1. Ag₆GaAl₅ (space group C2/m): DFT-r2SCAN hyperbolic bandwidth 0.00 eV, mean imaginary dielectric constant ε₂ due to interband transitions at wavelengths of 800 to 2500 nm 41
2. PaNpO₆ (space group I4/mmm): DFT-r2SCAN average Bader charge of Pa 3.05 e, average Bader charge of Np 3.03 e, average Bader charge of O -1.01 e
3. K₄UO₂(PO₄)₂ (space group P4₂/nmc): DFT-r2SCAN calculated energy band gap 2.42 eV
4. Ba2PdZn4Ga3 (space group P-4m2): DFT-r2SCAN real permittivity ε′ at 633 nm -5.7, imaginary relative permittivity (2nk) at 633 nm 18
5. Sr₂GaTeSe₅ (space group Cmc2₁): r2SCAN+rVV10 electric field gradient Vzz at Ga -4.61 ×10²¹ V/m², EFG asymmetry (Ga) 0.21, magnitude of the Ga quadrupole coupling constant 19.0 MHz, highest ν_NQR(Ga) 9.59 MHz, electric field gradient Vzz at Te -52.6 ×10²¹ V/m², EFG asymmetry (Te) 0.02
6. La2ZnGa (space group P4/mmm): TM electronic density of states near the Fermi level (within about 0.2 eV) 1.023 states/eV per atom, mean Fermi velocity ⟨vF⟩ 2.950 10⁵ m/s
7. NbVMn₂ (space group Pmma): DFT-r2SCAN R at λ = 450 nm 51 %, R at λ = 550 nm 49 %, R at λ = 633 nm 50 %, R at λ = 650 nm 50 %
8. Na2TiV2O6 (space group C2/m): r2SCAN+U shifted to the HSE06 gap calculated absorption onset relative to the band gap 0.28 eV, lowest photon energy with direct absorption coefficient α_dir ≥ 10 μm⁻¹ 2.90 eV, direct optical absorption coefficient α at λ = 589 nm 0.00 per μm, ideal PCE at 0.5 μm absorber thickness (direct transitions only) 8.9 %
9. AlCr₂Se₄ (space group Fd3̄m): DFT-r2SCAN average Bader charge of Al 2.16 e, average Bader charge of Cr 1.22 e, average Bader charge of Se -1.15 e
10. MoSe₄Br (space group P1̄): DFT-HSE06 calculated smallest direct gap 1.95 eV, calculated Eg (with SOC) 1.78 eV
11. KTlO₂ (space group R3̄m), Tl vacancy (V_Tl): r2SCAN with HSE06 band edges ZPL energy for electron capture by the +2 charge state 1.20 eV, relaxation energy E_rel (electron capture, initial charge +2) 0.91 eV, mean energy of the phonons coupled to electron capture by a center of charge +2 62 meV, lower bound on the electron–phonon coupling strength (Huang–Rhys S) for electron capture at defect charge +2 14.6, classical electron capture barrier ΔEb (initial charge +2) 0.02 eV
12. Hf(0001) on ThO2(110) (fluorite structure): r2SCAN+rVV10 film–substrate separation 2.25 angstrom
13. Li₄CuNCl₂ (space group Immm): DFT-PBEsol (remark: doubtful) mean electronic dielectric constant ε∞ 4.548, long-wavelength index of refraction (isotropic average) 2.133
14. Mg₅Ag₄Al₄ (space group I4/m): DFT-r2SCAN L* value 90, a* -2, yellowness (b*) -1, chroma C* 2
15. Ti₂Ni₂GaBi (space group I4̄2d): r2SCAN shifted to the HSE06 gap RI (long-wavelength limit) 4.77, high-frequency dielectric constant 22.8, index of refraction at 589 nm 4.51, optical birefringence (λ → ∞) 0.015, birefringence at 589 nm 0.699, lowest photon energy with direct absorption coefficient α_dir ≥ 1 μm⁻¹ 1.05 eV
16. Pd5Si3 (space group C2/c): DFT-r2SCAN unscreened free-carrier plasma energy ħω_p 3.74 eV, smallest principal value of unscreened ħω_p 3.05 eV, lowest plasmon excitation energy 17.83 eV, −ε1/ε2 at 633 nm 0.16, solar absorptance at zero transmittance 42 %, VLT (10 nm film) 28 %
17. TiPdPtAu (space group I-4m2): DFT-r2SCAN density of states at the Fermi level with spin-orbit coupling 0.37 per eV per atom
18. Hf2V2GeSi (space group P4mm): DFT-r2SCAN (remark: metallic, and in good metals electrons carry most of the heat) Pugh's ratio B/G 1.96, longitudinal wave speed cL 5.43 km/s, transverse sound velocity 2.99 km/s, mean sound speed 3.34 km/s, Debye temp. 393 K, minimum lattice thermal conductivity κ_min 1.0 W m⁻¹ K⁻¹
19. Tl₃Nd₂ErSe₆ (space group C2/m): r2SCAN+rVV10 shifted to the HSE06 gap refractive index for 589 nm light polarised parallel to the b-axis 2.99, refractive index along the a axis at 589 nm 2.99, refractive index n for 589 nm light polarised normal to (001) 3.07
20. Ti₃Sn₇O₂₀ (space group Cmmm): DFT-HSE06 calculated smallest direct gap 3.70 eV, calculated Eg (with SOC) 3.70 eV
21. Co₂NiPt (space group P4/mmm): DFT-r2SCAN site magnetic moment (max.) 2.08 Bohr magnetons, magnetization 1.21 T, magnitude of the spin polarisation of the Fermi-level density of states 58 %, energy of the lowest non-ferromagnetic order relative to the ferromagnetic state 27 meV per magnetic atom
22. Ba₂Sn₃ (space group Cmce): DFT-r2SCAN density of states at the Fermi level with spin-orbit coupling 0.60 per eV per atom
23. HfIrPtCu (space group Pmmm): DFT-r2SCAN mean Bader atomic volume of hafnium 11.4 Å³, mean Bader atomic volume of iridium 18.8 Å³, mean Bader atomic volume of platinum 18.8 Å³, mean Bader atomic volume of copper 11.3 Å³
24. La(CN₂)Cl (space group P2₁/m), La vacancy (V_La): r2SCAN with HSE06 band edges ZPL energy for electron capture by the -2 charge state 2.90 eV, relaxation energy E_rel (electron capture, initial charge -2) 0.72 eV, mean energy of the phonons coupled to electron capture by a center of charge -2 48 meV, lower bound on the electron–phonon coupling strength (Huang–Rhys S) for electron capture at defect charge -2 14.9, classical electron capture barrier ΔEb (initial charge -2) 1.67 eV, vertical emission energy for radiative electron capture by the -2 state 2.19 eV